crystal	space group	method	remark	result
carborundum	P3m1	PBEsol	-	unit-cell volume 103.3 Å³; number of atoms in the cell 10
LaSc3GaN5	R3m	PBEsol	-	unit-cell volume (hexagonal axes) 358.9 Å³; number of formula units Z 3
NaPtPS4	I4/mcm	PBEsol	-	unit-cell volume 647.1 Å³; number of formula units Z 4; volume per atom 23.11 Å³
In2Al3N5	R-3m	r2SCAN	-	unit-cell volume (hexagonal axes, 30 atoms) 299.5 Å³
BaSrGa10	P6/mmm	PET-OMAD-S (machine-learned potential)	-	unit-cell volume (12 atoms) 255.4 Å³; volume per atom 21.28 Å³
PbV2O6	P-31m	CHGNet 0.3.0 (machine-learned potential)	-	unit-cell volume (9 atoms) 120.5 Å³; volume per atom 13.39 Å³
Zr2Si3C3Sn2	R3m	rev-vdW-DF2	-	unit-cell volume (hexagonal axes) 491.5 Å³; number of formula units Z 3; volume per atom 16.38 Å³
Rb3ScAs2	Ibam	r2SCAN+rVV10	-	unit-cell volume (24 atoms) 870.2 Å³
Sc5OsTl3	P6_3/mcm	r2SCAN	-	unit-cell volume 403.0 Å³; number of formula units Z 2
Sr10CoFe4Mo5O30	P-1	r2SCAN+U	-	unit-cell volume (Z = 1) 623.5 Å³
Pd3Ag4	Immm	r2SCAN	-	unit-cell volume 226.1 Å³; number of atoms in the cell 14
MgCd2ZnS4	I-4	r2SCAN+rVV10	-	unit-cell volume 365.3 Å³; number of formula units Z 2
NiVTe4	C2/m	r2SCAN+rVV10	-	unit-cell volume (Z = 2) 300.0 Å³
Cu8SeO3	F-43m	HSE06	-	unit-cell volume 750.0 Å³; number of formula units Z 4
TaO(AsO4)	Pca2_1	r2SCAN	-	unit-cell volume 843.9 Å³; number of atoms in the cell 56
Ag2CuAu3I8	C2	r2SCAN	-	unit-cell volume (Z = 2) 964.1 Å³
Y3Rh2In	P4/mmm	r2SCAN	-	unit-cell volume (6 atoms) 133.6 Å³; volume per atom 22.27 Å³
Pd2GeSi	Pmc21	PET-OMat-S (machine-learned potential)	-	unit-cell volume 127.0 Å³; number of formula units Z 2
CaLa3O4Se3	Amm2	r2SCAN	-	unit-cell volume 459.6 Å³; number of formula units Z 2
zinc fluorozirconate	Fm-3m	PBE	-	unit-cell volume 541.6 Å³; number of atoms in the cell 32
HfTiIrAl8	I4/mmm	PET-OMat-S (machine-learned potential)	-	unit-cell volume (44 atoms) 736.5 Å³; volume per atom 16.74 Å³
MgCd2S2Te	P3m1	HSE06	-	unit-cell volume (6 atoms) 166.2 Å³; volume per atom 27.70 Å³
MnPb3Se2Te2	Pm	PBEsol	not the ground state	unit-cell volume 240.5 Å³; number of atoms in the cell 8
hcp metallic silver	P6_3/mmc	PBEsol	-	unit-cell volume (2 atoms) 33.42 Å³; volume per atom 16.71 Å³